[r2SCAN meta-GGA] Mg2Ir3Al9 in Cmcm: spectral reflectance R(λ) at 450 nm = 44 %, spectral reflectance R(λ) at 550 nm = 50 %, spectral reflectance R(λ) at 633 nm = 52 %, spectral reflectance R(λ) at 650 nm = 53 %
[r²SCAN+rVV10] Ba8Rh3Pt in R-3m: spectral reflectance R(λ) at 450 nm = 40 %, spectral reflectance R(λ) at 550 nm = 42 %, spectral reflectance R(λ) at 633 nm = 39 %, spectral reflectance R(λ) at 650 nm = 39 %
[r2SCAN meta-GGA] NiSn4 in Fddd: spectral reflectance R(λ) at 450 nm = 68 %, spectral reflectance R(λ) at 550 nm = 64 %, spectral reflectance R(λ) at 633 nm = 66 %, spectral reflectance R(λ) at 650 nm = 66 %
[r2SCAN meta-GGA] Hf2AuC in R-3m: spectral reflectance R(λ) at 450 nm = 37 %, spectral reflectance R(λ) at 550 nm = 47 %, spectral reflectance R(λ) at 633 nm = 59 %, spectral reflectance R(λ) at 650 nm = 60 %
[r2SCAN meta-GGA] Ca2Pt4ZnGa3 in P-4m2: spectral reflectance R(λ) at 450 nm = 56 %, spectral reflectance R(λ) at 550 nm = 63 %, spectral reflectance R(λ) at 633 nm = 66 %, spectral reflectance R(λ) at 650 nm = 68 %
[r2SCAN meta-GGA] Y3Cu4Ge2 in P-62m: spectral reflectance R(λ) at 450 nm = 48 %, spectral reflectance R(λ) at 550 nm = 46 %, spectral reflectance R(λ) at 633 nm = 45 %, spectral reflectance R(λ) at 650 nm = 45 %
[r2SCAN meta-GGA] MoSi2-type Ti2Zn in I4/mmm: spectral reflectance R(λ) at 450 nm = 52 %, spectral reflectance R(λ) at 550 nm = 58 %, spectral reflectance R(λ) at 633 nm = 61 %, spectral reflectance R(λ) at 650 nm = 60 %
[r2SCAN meta-GGA] Sc2Ge in Pnma: spectral reflectance R(λ) at 450 nm = 45 %, spectral reflectance R(λ) at 550 nm = 48 %, spectral reflectance R(λ) at 633 nm = 49 %, spectral reflectance R(λ) at 650 nm = 50 %
[r2SCAN meta-GGA] Sc2MgPd9 in P4/mmm: spectral reflectance R(λ) at 450 nm = 69 %, spectral reflectance R(λ) at 550 nm = 59 %, spectral reflectance R(λ) at 633 nm = 48 %, spectral reflectance R(λ) at 650 nm = 46 %
[r2SCAN meta-GGA] Y6RuPd5 in Cmmm: spectral reflectance R(λ) at 450 nm = 42 %, spectral reflectance R(λ) at 550 nm = 48 %, spectral reflectance R(λ) at 633 nm = 54 %, spectral reflectance R(λ) at 650 nm = 55 %
[r2SCAN meta-GGA] Hf2V3Ru in R-3m: spectral reflectance R(λ) at 450 nm = 60 %, spectral reflectance R(λ) at 550 nm = 64 %, spectral reflectance R(λ) at 633 nm = 69 %, spectral reflectance R(λ) at 650 nm = 69 %
[r2SCAN meta-GGA] MoNiRhPt in I-4m2: spectral reflectance R(λ) at 450 nm = 74 %, spectral reflectance R(λ) at 550 nm = 66 %, spectral reflectance R(λ) at 633 nm = 63 %, spectral reflectance R(λ) at 650 nm = 63 %
[r2SCAN meta-GGA] VMo in Imma: spectral reflectance R(λ) at 450 nm = 58 %, spectral reflectance R(λ) at 550 nm = 61 %, spectral reflectance R(λ) at 633 nm = 60 %, spectral reflectance R(λ) at 650 nm = 61 %
[r²SCAN+rVV10] Y6As2Te3S in C2/m: spectral reflectance R(λ) at 450 nm = 25 %, spectral reflectance R(λ) at 550 nm = 25 %, spectral reflectance R(λ) at 633 nm = 27 %, spectral reflectance R(λ) at 650 nm = 28 %
[r2SCAN meta-GGA] YIn8 in I4/mmm: spectral reflectance R(λ) at 450 nm = 84 %, spectral reflectance R(λ) at 550 nm = 86 %, spectral reflectance R(λ) at 633 nm = 85 %, spectral reflectance R(λ) at 650 nm = 85 %
[r2SCAN meta-GGA] Sr2Pd2Pt in Immm: spectral reflectance R(λ) at 450 nm = 46 %, spectral reflectance R(λ) at 550 nm = 43 %, spectral reflectance R(λ) at 633 nm = 43 %, spectral reflectance R(λ) at 650 nm = 44 %
[r2SCAN meta-GGA] Tm3Ni6Al2 in Im-3m: spectral reflectance R(λ) at 450 nm = 54 %, spectral reflectance R(λ) at 550 nm = 66 %, spectral reflectance R(λ) at 633 nm = 67 %, spectral reflectance R(λ) at 650 nm = 65 %
[r2SCAN meta-GGA] Y2FeRu3 in R-3m: spectral reflectance R(λ) at 450 nm = 60 %, spectral reflectance R(λ) at 550 nm = 65 %, spectral reflectance R(λ) at 633 nm = 66 %, spectral reflectance R(λ) at 650 nm = 67 %
[r2SCAN meta-GGA] ScHfRh2 in P4/mmm: spectral reflectance R(λ) at 450 nm = 32 %, spectral reflectance R(λ) at 550 nm = 37 %, spectral reflectance R(λ) at 633 nm = 51 %, spectral reflectance R(λ) at 650 nm = 53 %
[r2SCAN meta-GGA] SrAl7 in Fm-3m: spectral reflectance R(λ) at 450 nm = 83 %, spectral reflectance R(λ) at 550 nm = 82 %, spectral reflectance R(λ) at 633 nm = 81 %, spectral reflectance R(λ) at 650 nm = 81 %
[r²SCAN+rVV10] FeNbTe2 in P21/c: spectral reflectance R(λ) at 450 nm = 41 %, spectral reflectance R(λ) at 550 nm = 41 %, spectral reflectance R(λ) at 633 nm = 41 %, spectral reflectance R(λ) at 650 nm = 41 %
[r2SCAN meta-GGA] Mg2Ir2PdZn5 in P4/mbm: spectral reflectance R(λ) at 450 nm = 42 %, spectral reflectance R(λ) at 550 nm = 50 %, spectral reflectance R(λ) at 633 nm = 59 %, spectral reflectance R(λ) at 650 nm = 60 %
[r2SCAN meta-GGA] Ti3TaSn2 in Cmmm: spectral reflectance R(λ) at 450 nm = 48 %, spectral reflectance R(λ) at 550 nm = 53 %, spectral reflectance R(λ) at 633 nm = 56 %, spectral reflectance R(λ) at 650 nm = 57 %
[r2SCAN meta-GGA] Sc8As3PS4 in R-3m: spectral reflectance R(λ) at 450 nm = 31 %, spectral reflectance R(λ) at 550 nm = 28 %, spectral reflectance R(λ) at 633 nm = 24 %, spectral reflectance R(λ) at 650 nm = 23 %
[r2SCAN meta-GGA] PtCu2Au5 in Pbam: spectral reflectance R(λ) at 450 nm = 53 %, spectral reflectance R(λ) at 550 nm = 60 %, spectral reflectance R(λ) at 633 nm = 66 %, spectral reflectance R(λ) at 650 nm = 67 %
[r2SCAN meta-GGA] indium metal in Fddd: spectral reflectance R(λ) at 450 nm = 89 %, spectral reflectance R(λ) at 550 nm = 89 %, spectral reflectance R(λ) at 633 nm = 88 %, spectral reflectance R(λ) at 650 nm = 87 %
[r2SCAN meta-GGA] Zr2V3Rh in R-3m: spectral reflectance R(λ) at 450 nm = 55 %, spectral reflectance R(λ) at 550 nm = 64 %, spectral reflectance R(λ) at 633 nm = 66 %, spectral reflectance R(λ) at 650 nm = 67 %
[r2SCAN meta-GGA] HfNiRhIn in F-43m: spectral reflectance R(λ) at 450 nm = 47 %, spectral reflectance R(λ) at 550 nm = 40 %, spectral reflectance R(λ) at 633 nm = 40 %, spectral reflectance R(λ) at 650 nm = 41 %
[r2SCAN meta-GGA] LaMgAu2Ga2 in P-3m1: spectral reflectance R(λ) at 450 nm = 48 %, spectral reflectance R(λ) at 550 nm = 48 %, spectral reflectance R(λ) at 633 nm = 49 %, spectral reflectance R(λ) at 650 nm = 50 %
[r2SCAN meta-GGA] La3Si4 in Cmcm: spectral reflectance R(λ) at 450 nm = 54 %, spectral reflectance R(λ) at 550 nm = 54 %, spectral reflectance R(λ) at 633 nm = 55 %, spectral reflectance R(λ) at 650 nm = 56 %
[r2SCAN meta-GGA] Ca2Cu4Ga3Sn in P-4m2: spectral reflectance R(λ) at 450 nm = 59 %, spectral reflectance R(λ) at 550 nm = 71 %, spectral reflectance R(λ) at 633 nm = 73 %, spectral reflectance R(λ) at 650 nm = 73 %
[r2SCAN meta-GGA] Sc2CoCu2 in I4/mmm: spectral reflectance R(λ) at 450 nm = 48 %, spectral reflectance R(λ) at 550 nm = 41 %, spectral reflectance R(λ) at 633 nm = 46 %, spectral reflectance R(λ) at 650 nm = 48 %